TiBa2S4 in P21/m, No. 11, interstitial Ti (Ti_i)
functional: r²SCAN+rVV10 with HSE06 band edges
(4+/3+) thermodynamic transition level above the valence band edge: 0.39 eV
(4+/3+) thermodynamic transition level below the conduction band edge: 2.91 eV
(3+/2+) thermodynamic transition level above the valence band edge: 1.26 eV
(3+/2+) thermodynamic transition level below the conduction band edge: 2.04 eV
(2+/+) thermodynamic transition level above the valence band edge: 2.12 eV
(2+/+) thermodynamic transition level below the conduction band edge: 1.18 eV

Ca2Ni2Al3 in C2/m
functional: r2SCAN meta-GGA
mean atomic volume: 18.7 Å³ per atom

InSc2YN4 in P-42m, No. 111
functional: HSE06 hybrid DFT
remark: doubtful: it includes the strain energy of another functional's geometry
mixing enthalpy with respect to P-43m YSc3N4 and P-43m YIn3N4: -4.078 meV per atom

SrMgFeP2O8 in P-1, No. 2
functional: HSE06 hybrid DFT
clamped-ion dielectric permittivity ε(∞): 2.80
n: 1.67
n_max − n_min: 0.032
below-gap reflectance: 0.064
electronic polarizability: 13.9 Å³ per formula unit

Sn4Pb3Ce3 in Cmmm, No. 65
functional: r2SCAN meta-GGA
occupation n_6p per Pb atom: 2.3
occupied Pb 6p band centre relative to E_F: -2.48 eV
occupation n_5s per Sn atom: 1.5
occupied Sn 5s band centre relative to E_F: -6.95 eV
occupation n_5p per Sn atom: 2.5
occupied Sn 5p band centre relative to E_F: -2.12 eV

AlNbO4 in F-43m
functional: r2SCAN meta-GGA
enthalpy of formation: -2.98 eV per atom

CsCl-type AlCo
functional: rSCAN
mean atomic volume: 11.3 Å³ per atom

B-phase VO2, (60-1) surface
functional: r2SCAN meta-GGA
electron work function: 4.99 eV
experiment: VO2 (P21/c): work function = 4.81 eV

WFeO4 in Pbcn, No. 60
functional: r²SCAN+U shifted to the HSE06 gap
n_a(589 nm): 2.56
refractive index n along [010] at λ = 589 nm: 2.40
RI at 589 nm (along c): 2.69
experiment: WFeO4 (ferberite): refractive index = 2.4 (at 671 nm, Li line)

Ru2Bi5O12 in C2/m, No. 12
functional: r²SCAN+DMFT at 600 K
minimum of the magnetic-ion character at the VBM and at the CBM (DMFT, 0 if gapless or if the gap is set by a wide band): 0.00 %

Ir3Rh2Nb3 in Pmmm, No. 47
functional: r2SCAN meta-GGA
(V_xx − V_yy)/V_zz at the Rh site: 0.95

W5Ti7 in Cmmm, No. 65, (001) in-plane biaxial strain of +3%
functional: PET-MAD-S 1.6 (machine-learned potential)
strain energy: 16.06 meV per atom
average in-plane stress (σ_xx + σ_yy)/2 (tensile > 0): 5.348 GPa